| compound | space group | functional | result |
|---|---|---|---|
| tetragonal YRu4P2 | P42/mnm | DFT-PBEsol | cell volume (14 atoms) 204.8 Å³; volume per atom 14.63 Å³ |
| monoclinic Be2(PO4)(OH)·2H2O | P21/c | r2SCAN+rVV10 | volume of the conventional unit cell 533.4 Å³; number of atoms in the cell 60 |
| trigonal Ti3S2Se4 | P3m1 | r2SCAN+D3(BJ) | unit cell volume 188.1 Å³; number of formula units Z 1 |
| rhombohedral SmAgUO5 | R3m | DFT-r2SCAN | unit cell volume (hexagonal axes) 377.5 Å³; number of atoms in the cell 24 |
| rutile NbO2 | - | DFT-r2SCAN | volume of the conventional unit cell 70.65 Å³; number of atoms in the cell 6 |
| tetragonal Pd2AgAl | P4/mmm | DFT-HSE06 | unit-cell volume (Z = 1) 60.69 Å³ |
| 2H-WSe2 | - | r2SCAN+rVV10 | unit cell volume (6 atoms) 124.6 Å³; volume per atom 20.77 Å³ |
| K9Sb3H5Br | P1 | r2SCAN+rVV10 | unit cell volume 523.4 Å³; number of atoms in the cell 18; volume per atom 29.08 Å³ |
| rhombohedral Ti4C3N | R-3m | PET-MAD-S 1.6 (machine-learned potential) | conventional cell volume (hexagonal axes) 241.3 Å³; number of atoms in the cell 24 |
| rhombohedral In2SeS | R3m | PBE+D3(BJ) | unit cell volume (hexagonal axes) 329.3 Å³; number of formula units Z 3 |
| trigonal Sc3PtCu2 | P-3m1 | DFT-r2SCAN | cell volume V (12 atoms) 206.3 Å³ |
| Ti3Nb2B6 | Cmmm | DFT-r2SCAN | volume of the unit cell (Z = 2) 227.0 Å³ |
| tetragonal YB4 | P4/mbm | DFT (LDA) | cell volume V (Z = 4) 195.0 Å³; volume per atom 9.751 Å³ |
| V4PdSi5 | P4/mmm | r2SCAN+SOC | cell volume V (10 atoms) 130.4 Å³ |
| monoclinic Cu16Hg8Si7PoTe32 | Cm | HSEsol | unit cell volume (Z = 2) 3565 Å³ |
| Ag2NiSn | P4/nmm | DFT-PBEsol | cell volume 129.1 Å³; number of formula units Z 2 |
| Ga7P6Sb | R3m | GFN1-xTB (tight binding) | unit cell volume (hexagonal axes, 42 atoms) 980.6 Å³ |
| Zr3Fe8Ir | R3m | DFT-r2SCAN | conventional cell volume (hexagonal axes, Z = 3) 514.1 Å³ |
| cubic Ti6PdSb | Pm-3 | MACE-MPA-0 (machine-learned potential) | cell volume V (8 atoms) 134.1 Å³; volume per atom 16.76 Å³ |
| rhombohedral As8Te3 | R-3m | rev-vdW-DF2 | cell volume (hexagonal axes) 806.4 Å³; number of atoms in the cell 33 |
| rhombohedral Sn2NbS2 | R3m | DFT (LDA) | volume of the unit cell (hexagonal axes) 315.3 Å³; number of atoms in the cell 15; volume per atom 21.02 Å³ |
| Sr2AsF | R-3m | HISS | unit-cell volume (hexagonal axes) 313.7 Å³; number of atoms in the cell 12; volume per atom 26.14 Å³ |
| LiNbO3-type ZnSnO3 | - | TM | unit cell volume (hexagonal axes) 342.8 Å³; number of formula units Z 6 |
| cubic Mg2Sn | - | DFT-r2SCAN | volume of the unit cell 307.6 Å³; number of atoms in the cell 12; volume per atom 25.63 Å³ |